r2SCAN+rVV10 gives Tl3La2MnS6 (space group C2/m) a main component Vzz of the EFG tensor at La of 7.23 ×10²¹ V/m², an EFG asymmetry parameter η at the La site of 0.24, a La quadrupolar coupling constant CQ (absolute value) of 36.0 MHz, a highest pure quadrupole resonance frequency of lanthanum of 7.67 MHz, a main component Vzz of the EFG tensor at Mn of 1.54 ×10²¹ V/m² and an EFG asymmetry parameter η at the Mn site of 0.35.
r2SCAN predicts that Fe2SeS3 (space group Pm) has a highest polar longitudinal optical phonon frequency of 448 cm-1.
HSE06 + SOC predicts that the AlAs0.5625Sb0.4375/In0.6875Al0.3125As interface, pseudomorphic on InP(001) has a conduction band offset of the second layer with respect to the first layer of -0.591 eV, a valence band offset of the first layer with respect to the second layer of 0.041 eV, a computed energy gap of the first layer of 1.553 eV and a computed energy gap of the second layer of 1.003 eV.
r2SCAN predicts that Zr2SnSiTe2 (space group P-4m2) has a stiffness matrix element C11 of 168 GPa, a stiffness matrix element C12 of 61.7 GPa, a stiffness matrix element C13 of 64.2 GPa, a stiffness matrix element C33 of 113 GPa, a stiffness matrix element C44 of 65.0 GPa and a stiffness matrix element C66 of 89.2 GPa.
r2SCAN gives NiPdCu2 (space group P4/mmm) an interband contribution to ε2 at 3 eV of 10 and an interband contribution to ε2 at 5 eV of 5.0.
r2SCAN+U gives BaCoO2 (space group P3121) an E_hull of 0.0 meV/atom and a density of 5.63 g/cc.
r2SCAN+rVV10 gives P4mm BaTiO3(110) on Cm AlGa3N4(010) [wurtzite (11-20)] an ideal work of separation (W_sep) of 1.56 J/m2, a shortest interatomic distance across the interface of 1.80 Å and an interface dipole potential step ΔV of -1.58 eV.
r2SCAN predicts that Ca2Au3In (space group Fmmm) has a DOS at EF with SOC of 0.45 per eV per atom.
r2SCAN predicts that V6AuAl5 (space group Immm) has a DOS at EF of 0.26 per eV per atom.
HSE06 gives ScGeSbO6 (space group P42nm) a computed minimum direct energy gap of 3.79 eV, a computed band gap in the presence of spin-orbit coupling of 3.80 eV and a computed Eg^dir (with SOC) of 3.80 eV.
PBEsol predicts that V3FeO6 (space group R3) (remark: doubtful: it relaxed to a cell whose proportions differ from the given one's by over 8%) has a net magnetization of 0.10 μB per atom.
LDA gives BaSr2O3 (space group Cmcm) an electron band mass of 0.68 mₑ.
r2SCAN+rVV10 predicts that 1T-HfS2 (space group P-3m1) (remark: doubtful: two programs disagree under rev-vdW-DF2) has a V/N of 22.2 A^3/atom.
r2SCAN predicts that CaPtIn2 (space group Cmcm) has an interband contribution to ε2 at 0.5 eV of 35, an interband contribution to ε2 at 0.75 eV of 21, an interband contribution to ε2 at 1 eV of 25, an interband contribution to ε2 at 1.25 eV of 22, an interband contribution to ε2 at 1.5 eV of 19 and an interband contribution to ε2 at 2 eV of 15.
r2SCAN+rVV10 predicts that SnP15 (space group P-1) has a DOS at EF with SOC of 0.12 per eV per atom.
r2SCAN predicts that CdZn2O3 (space group Cc) has a bulk modulus B0 of 133 GPa.
r2SCAN + SOC predicts that holes in B-type scandium sesquioxide has an absolute Seebeck coefficient S(T = 300 K) at doping level N = 1e+18 cm⁻³ of 589 μV/K, an absolute Seebeck coefficient S(T = 300 K) at doping level N = 1e+19 cm⁻³ of 393 μV/K, an absolute Seebeck coefficient S(T = 300 K) at doping level N = 1e+20 cm⁻³ of 211 μV/K and an absolute Seebeck coefficient S(T = 300 K) at doping level N = 1e+21 cm⁻³ of 101 μV/K.
PBEsol gives MoSiSb (space group P4/nmm) a near-Fermi-level density of states (DOS, window half-width ≈ 0.2 eV) of 0.693 states/eV per atom, a GH of 65.02 GPa, a modulus of elasticity (Hill average) of 170.4 GPa, a single-crystal elastic constant C11 of 201.0 GPa, a single-crystal elastic constant C12 of 155.9 GPa and a single-crystal elastic constant C13 of 116.2 GPa.
r2SCAN predicts that SrYZn4 (space group P6/mmm) has an average Bader volume per Sr atom of 21.7 Å³, an average Bader volume per Y atom of 15.9 Å³ and an average Bader volume per Zn atom of 24.1 Å³.
r2SCAN+rVV10 predicts that NpHfSe4 (space group Imma) has an E_hull of 73 meV/atom, a cohesive energy Ec of 5.26 eV per atom, a density of 7.00 g/cc and a DFT+SOC formation energy of -1.516 eV per atom.
r2SCAN predicts that ScSe (scandium monoselenide) (space group P-6m2) has an a-axis length of 3.666 Å, a unit-cell edge length c of 3.546 Å, a density of 4.985 g/cc, a mean nearest-neighbour (NN) spacing of 2.761 Å and a separation of the closest pair of atoms of 2.761 Å.
r2SCAN predicts that TbCo3B2 (space group P6/mmm) has a modulus of rigidity (G) of 139 GPa, an E-modulus of 340 GPa, a Poisson ratio of 0.23, a density of 9.19 g/cc, an incompressibility K of 208 GPa and a universal elastic anisotropy index of 0.08.
r2SCAN gives Hf3Pd2Zn (space group P4mm) a V/N of 18.0 A^3/atom.
r2SCAN+rVV10 predicts that a (001)-oriented PrTeCl surface (space group P4/nmm) (outermost layer half a layer of Cl, subsurface Pr, from the bulk band edges) (remark: 4f levels left out) has a valence band maximum below the vacuum level of 5.92 eV.
HSE06 gives an O-for-As substitution in zinc blende gallium monoarsenide (space group F-43m) (remark: the host may rearrange around O_As(-1)) a metastable (0/-1) thermodynamic transition level above the valence band edge of 0.90 eV and a metastable (0/-1) thermodynamic transition level below the conduction band edge of 0.44 eV.
r2SCAN+D3(BJ) gives a two-dimensional crystal of La2SnI2 (space group P-3m1) (3 layers) a cleaving energy of 0.20 J/m2.
r2SCAN, harmonic predicts that kesterite copper zinc tin selenide has a highest frequency in the r²SCAN phonon dispersion of 234 cm-1, a lowest cell-doubling phonon frequency (r2SCAN, negative if imaginary) of 48 cm-1, a r2SCAN ratio of the top to the bottom of the first phonon gap (1 if gapless) of 1.09, a one-dimensional root-mean-square displacement of tin at 0 K from r2SCAN of 0.0387 Å, an average vibrational frequency of Sn (r2SCAN) of 137 cm-1 and a ⟨F⟩_Sn (r²SCAN) of 171 N/m.
r2SCAN+rVV10 gives C17H14ClNO2 (space group P-1) a V/N of 9.7 A^3/atom.
PBEsol gives La5Pb2O12 (space group C2/m) an a-axis length of 13.12 Å, a lattice parameter b of 6.304 Å, a unit-cell edge length c of 7.766 Å, a density of 7.041 g/cc, a mean nearest-neighbour (NN) spacing of 2.274 Å and a lattice angle β of the conventional cell of 107.2 degrees.
r2SCAN+U predicts that Cd3NpO6 (space group R-3) has an E_hull of 3 meV/atom and a density of 7.74 g/cc.
HSE06 predicts that Hf(H2PO4)(PO4)·2H2O (space group P21) has an ion-clamped dielectric constant of 2.38, a refractive index n of 1.54, a birefringence of 0.045, a R (below Eg) of 0.046 and an electronic polarisability of 15.9 Å³ per formula unit.
r2SCAN gives VNi (space group P4/mmm) (+0.5% uniaxial strain along [001]) an a-axis length of 2.498 Å, a unit-cell edge length c of 3.728 Å, a density of 7.825 g/cc, a mean nearest-neighbour (NN) spacing of 2.498 Å, a minimum distance from Ni to its nearest neighbors of 2.498 Å and a maximum distance from Ni to its first-shell neighbors of 2.568 Å.